First-principles data

PBEsol run on SrCa [P4/mmm, #123] finished: conventional cell volume = 92.07 Å³, number of formula units Z = 1
PBE+D3(BJ) run on Al2SeS [P-6m2] (remark: doubtful) finished: conventional cell volume = 183.2 Å³, number of formula units Z = 2
HSE06 run on Ru2TiNiAl4 [P4mm, #99] finished: conventional cell volume (8 atoms) = 108.7 Å³
OFR2 run on Cu3PSe4 [Pmn21, #31] finished: conventional cell volume = 321.7 Å³, number of atoms in the cell = 16
HSEsol run on Ta6WMo5 [Immm, #71] finished: conventional cell volume (Z = 2) = 389.4 Å³
optB88-vdW run on Ge3Si [P3m1, #156] finished: conventional cell volume = 92.80 Å³, number of formula units Z = 1
revPBE+D3(BJ)+SOC run on Li3As [Fm-3m, #225] finished: conventional cell volume (16 atoms) = 198.3 Å³
r2SCAN run on SrMg2Pd [Cmcm, #63] finished: conventional cell volume (16 atoms) = 404.8 Å³
PBE run on Cd2SnZnO4 [Pmm2, #25] finished: conventional cell volume = 130.5 Å³, number of atoms in the cell = 8
SevenNet-l3i5 (machine-learned potential) run on NbAs2O6 [Pbca, #61] finished: conventional cell volume = 518.7 Å³, number of atoms in the cell = 36
PET-OMat-S (machine-learned potential) run on RuRhCo2Al4 [I4/mmm, #139] finished: conventional cell volume (Z = 2) = 201.5 Å³
MACE-MPA-0 (machine-learned potential) run on HfTiN2 [P4/mmm, #123] finished: conventional cell volume (4 atoms) = 43.05 Å³
PBE0 run on Sr3PN [Cm] finished: conventional cell volume (Z = 6) = 826.7 Å³, volume per atom = 27.56 Å³
PBEsol run on NbRhIr2 [P4/mmm, #123] finished: conventional cell volume (4 atoms) = 57.94 Å³
r2SCAN run on Cu5Sn4 [Pmm2, #25] finished: conventional cell volume (Z = 1) = 159.4 Å³
PBEsol run on Mg2Co3Ni3C2 [Pmmm, #47] finished: conventional cell volume = 105.2 Å³, number of atoms in the cell = 10, volume per atom = 10.52 Å³
PBEsol run on ZrNb2Si2C5 [P3m1, #156] finished: conventional cell volume = 128.5 Å³, number of formula units Z = 1
PET-MAD-S 1.6 (machine-learned potential) run on CaP4 [P21/c] finished: conventional cell volume (10 atoms) = 231.7 Å³
r2SCAN+rVV10 run on PdP6H12O4 [C2/m, #12] finished: conventional cell volume (Z = 2) = 591.9 Å³, volume per atom = 12.87 Å³
r2SCAN run on PtSiS [Pbca, #61] finished: conventional cell volume = 397.7 Å³, number of atoms in the cell = 24
LDA run on ZnSiO3 [R3c, #161] finished: conventional cell volume (hexagonal axes) = 246.9 Å³, number of atoms in the cell = 30
HSE06 run on Ni6Ag2SnPb11 [Pm] finished: conventional cell volume (Z = 1) = 445.3 Å³
PET-MAD-S 1.6+D3(BJ) (machine-learned potential) run on CI4 [I-42m, #121] finished: conventional cell volume (Z = 2) = 366.3 Å³
PET-OMat-S (machine-learned potential) run on MnAg3Pt5 [Imm2] finished: conventional cell volume = 288.6 Å³, number of formula units Z = 2
MACE-MPA-0+D3(BJ) (machine-learned potential) run on alpha-cristobalite SiO2 finished: conventional cell volume (12 atoms) = 168.1 Å³, volume per atom = 14.01 Å³
r2SCAN run on Cu2MgV2O8 [C2/m] finished: conventional cell volume (26 atoms) = 290.9 Å³
r2SCAN+U run on Li2NiO2 [P-3m1, #164] finished: conventional cell volume (Z = 1) = 41.55 Å³
PBEsol run on CoNi2Ru [P3m1, #156] finished: conventional cell volume (Z = 1) = 45.20 Å³
r2SCAN run on Ti2Ni3CuGa2 [P3m1, #156] finished: conventional cell volume (Z = 1) = 105.9 Å³
PBEsol run on Ti2AlC MAX phase [P63/mmc] finished: conventional cell volume = 109.0 Å³, number of atoms in the cell = 8, volume per atom = 13.62 Å³
r2SCAN run on ScInAlN3 [C2/c] finished: conventional cell volume (24 atoms) = 260.1 Å³, volume per atom = 10.84 Å³
PBEsol run on In2N [P63mc, #186] finished: conventional cell volume = 102.2 Å³, number of atoms in the cell = 6